Simulation summary

formula  symmetry  method  remark  result
BaPt4O8  R-3m  SevenNet-l3i5 (machine-learned potential)  -  unit cell volume (hexagonal axes, 39 atoms) 644.9 Å³; volume per atom 16.54 Å³
AlRh intermetallic  Cmmm  BEEF-vdW  -  unit cell volume (Z = 2) 54.52 Å³
Zn2GeSiP4  I-42m  DFT (r2SCAN)  -  volume of the unit cell 309.6 Å³; number of formula units Z 2; volume per atom 19.35 Å³
cesium scandium sulfide (CsScS2)  P6_3/mmc  r2SCAN+rVV10  -  conventional cell volume (Z = 2) 203.6 Å³
GaSiO3  P4_32_12  r2SCAN+rVV10  -  unit cell volume (40 atoms) 599.6 Å³; volume per atom 14.99 Å³
Ta10MoW intermetallic  P-1  EAM (force field)  -  cell volume V 210.8 Å³; number of formula units Z 1
CsPt intermetallic  R-3m  optB86b-vdW  -  volume of the conventional unit cell (hexagonal axes, Z = 6) 419.2 Å³; volume per atom 34.93 Å³
ordered Hf0.5Ti0.5Ge  Amm2  rev-vdW-DF2  -  cell volume 142.5 Å³; number of atoms in the cell 8
niobium copper germanide (NbCuGe2)  P4/nmm  DFT (r2SCAN)  -  volume of the conventional unit cell (8 atoms) 121.2 Å³
Rb3Sb2Br9  P-3m1  r2SCAN+rVV10  -  unit cell volume 497.4 Å³; number of formula units Z 1
cadmium tin selenide (CdSn3Se4)  P4/mmm  BEEF-vdW  -  cell volume V (8 atoms) 222.0 Å³
titanium zirconium tungsten silicide (TiZrW2Si2)  I4mm  DFT-LDA  -  unit cell volume 190.4 Å³; number of atoms in the cell 12; volume per atom 15.87 Å³
Mn2RuC6P6  P-31m  MACE-MPA-0 (machine-learned potential)  -  unit-cell volume (Z = 1) 266.7 Å³
barium iodide (BaI2)  Pnma  PBEsol+D3  -  unit-cell volume (12 atoms) 481.5 Å³; volume per atom 40.13 Å³
Ba4UN4  C2  DFT (r2SCAN)  -  volume of the unit cell 455.2 Å³; number of formula units Z 2; volume per atom 25.29 Å³
ScAlNAs  P3m1  DFT (PBEsol)  -  cell volume 71.13 Å³; number of atoms in the cell 4
Ga3AlN3As  Pm  DFT (r2SCAN)  -  cell volume V 108.1 Å³; number of atoms in the cell 8
XeO3  Pnma  r2SCAN+D4  -  cell volume V 291.0 Å³; number of atoms in the cell 16
ErGa2 intermetallic  P6/mmm  DFT (PBE)  -  unit cell volume (3 atoms) 61.80 Å³; volume per atom 20.60 Å³
NaBiHf2O6  C2/m  DFT (r2SCAN)  -  conventional cell volume (Z = 2) 329.9 Å³
ZrNb5CN5  P4mm  MACE-MPA-0 (machine-learned potential)  -  unit cell volume (Z = 1) 136.3 Å³
TaNbInGe  P-3m1  hybrid DFT (HSE06)  doubtful: it relaxed to a cell whose proportions differ from the given one's by over 8%  unit cell volume 155.3 Å³; number of atoms in the cell 8
Ga3N2As  Imm2  DFT (PBEsol)  -  cell volume (12 atoms) 173.1 Å³; volume per atom 14.42 Å³
TiMnTe4  P-3m1  rev-vdW-DF2  -  volume of the unit cell 154.2 Å³; number of formula units Z 1